AuNb(PO4)2 [C2/m]
functional: r2SCAN+SOC
remark: The undoped crystal's own electrons and holes change the coefficient by 10 μV/K or more up to 10¹⁹ per cm³ at 900 K, and the second set's often at heavier doping and lower temperature too. Those values hang on the gap, and on giving electrons and holes the same relaxation time. r2SCAN usually makes a gap too narrow. HSE06 gives these bands a gap of 2.25 eV; The holes are so heavy that they may hop rather than move in bands, which the calculation assumes
intrinsic Seebeck coefficient along the direction of highest electrical conductivity at 900 K: -844 μV/K
thermopower S at 900 K (undoped, direction of second-highest electrical conductivity): -791 μV/K
intrinsic Seebeck coefficient along the least conductive principal axis at 900 K: 661 μV/K

InSbS [C2/m]
functional: HSE06+SOC
intrinsic Seebeck coefficient at 900 K: -396 μV/K

SrP3 [C2/m]
functional: r2SCAN+SOC
remark: The undoped crystal's own electrons and holes change the coefficient by 10 μV/K or more up to 10¹⁸ per cm³ at 600 K and up to 10¹⁹ at 900 K, and the second set's often at heavier doping and lower temperature too. Those values, of which some even have their sign reversed, hang on the gap, and on giving electrons and holes the same relaxation time. r2SCAN usually makes a gap too narrow. HSE06 gives these bands a gap of 0.96 eV
intrinsic Seebeck coefficient along the least conductive principal axis at 300 K: -881 μV/K
intrinsic Seebeck coefficient along the least conductive principal axis at 600 K: -606 μV/K
intrinsic Seebeck coefficient along the least conductive principal axis at 900 K: -386 μV/K

Ba5P2O2 [Ima2]
functional: r2SCAN+SOC
intrinsic Seebeck coefficient at 900 K: -577 μV/K